Computed values

formula  space group  theory  result
Pd2B  Pbcn  r2SCAN, harmonic  first phonon band gap edge ratio from r2SCAN (upper/lower, 1 when there is no gap) 1.81; zero-point energy (ZPE) calculated with r2SCAN 48.2 meV/atom; lattice vibrational entropy (r2SCAN, T = 298 K) 85.8 J/(mol K)
AgRb2Br3  Pnma, orthorhombic  r2SCAN+rVV10  phonon entropy at 50 K 73.2 J/(mol K); phonon entropy at 100 K 154.2 J/(mol K); phonon entropy at 200 K 251.4 J/(mol K); phonon entropy at 298 K 309.6 J/(mol K); phonon entropy at 600 K 413.4 J/(mol K); phonon entropy at 1000 K 489.6 J/(mol K)
HfCrN2  I4_1/amd, tetragonal  r²SCAN  convex hull distance ΔE_hull 38 meV/atom; cohesion energy 6.21 eV atom⁻¹; D(E_F) 0.30 per eV per atom; unrenormalized Sommerfeld coefficient γ_0 2.84 mJ/(mol K²); mass per unit volume 10.17 g/cc; E_form (SOC) -1.351 eV atom⁻¹
GaSc3O  C2/m, monoclinic  r²SCAN  convex hull distance ΔE_hull 85 meV/atom; cohesion energy 5.11 eV atom⁻¹; D(E_F) 0.50 per eV per atom; unrenormalized Sommerfeld coefficient γ_0 5.85 mJ/(mol K²); mass per unit volume 4.08 g/cc
Ni2ZrSi  P63/mmc  r²SCAN  convex hull distance ΔE_hull 44 meV/atom; cohesion energy 5.68 eV atom⁻¹; D(E_F) 0.63 per eV per atom; unrenormalized Sommerfeld coefficient γ_0 5.96 mJ/(mol K²); mass per unit volume 7.16 g/cc
Ga2AuAgSr  Imm2, orthorhombic  r²SCAN  convex hull distance ΔE_hull 27 meV/atom; cohesion energy 3.24 eV atom⁻¹; D(E_F) 0.33 per eV per atom; unrenormalized Sommerfeld coefficient γ_0 3.85 mJ/(mol K²); mass per unit volume 8.10 g/cc; E_form (SOC) -0.493 eV atom⁻¹
Rb2HCl  P4/mmm, tetragonal  PBEsol  mean linear expansion coefficient α at room temperature 41.59 ppm/K; mode-averaged Grüneisen parameter at room temperature 1.583; heat capacity C_p at room temperature 96.92 J/(mol K); entropy at 298.15 K 167.36 J/(mol K)
GaBiO3  R3c, rhombohedral  PET-OMAD-S (machine-learned potential)  minimum optical phonon frequency ω_min at the Γ point (imaginary modes negative) 84.73 1/cm; mean linear expansion coefficient α at room temperature 10.23 ppm/K; mode-averaged Grüneisen parameter at room temperature 1.242; heat capacity C_p at room temperature 104.20 J/(mol K); entropy at 298.15 K 119.65 J/(mol K)